DFT results

We ran SOGGA on TaNb3AsP3 [Cm] and found that its cell volume V is 252.0 Å³ and its number of formula units Z is 2.

When CoPtPd2Si4 [Pm] is calculated with DFT-PBE, the cell volume V (Z = 1) is 114.2 Å³.

We ran Stillinger-Weber (force field) on CdHgTe2 [P3m1] and found that its cell volume V is 135.4 Å³, its number of formula units Z is 1 and its volume per atom is 33.84 Å³.

We ran DFT-r2SCAN on Ag5BiF8 [I-4m2] and found that its cell volume V (28 atoms) is 415.0 Å³ and its volume per atom is 14.82 Å³.

We ran DFT-PBEsol on Ba4Sr2Ca3 [C2/m] and found that its cell volume V (18 atoms) is 908.6 Å³.

We ran r2SCAN+D3(BJ) on SnZnO2 [P21/m] and found that its cell volume V (Z = 2) is 117.8 Å³.

When Mg2PtAg [Fm-3m] is calculated with PET-MAD-S 1.6 (machine-learned potential), the cell volume V is 265.1 Å³ and the number of atoms in the cell is 16.

When Cu3InSnBi [R3] is calculated with DFT-PBEsol, the cell volume V (hexagonal axes, Z = 3) is 347.9 Å³ and the volume per atom is 19.33 Å³.

When Cu5Al4 [I4/mmm] is calculated with DFT-r2SCAN, the cell volume V is 231.7 Å³ and the number of atoms in the cell is 18.

We ran DFT-r2SCAN on La2AgSi3 [P-6m2] and found that its cell volume V (Z = 1) is 136.8 Å³.

We ran DFT-HSE06 on Ca2Ge3O8 [C2/m] and found that its cell volume V is 303.1 Å³ and its number of atoms in the cell is 26.

When BaCa23Zr4O32 [Cmmm] is calculated with r2SCAN0, the cell volume V (120 atoms) is 1756 Å³ and the volume per atom is 14.63 Å³.